Simulation summary

[LDA] Na4I3F [Pm-3m] (remark: doubtful: the cell and its end members may not have kept one structure): mixing energy relative to NaI and NaF in the Fm-3m structure = 214.0 meV/atom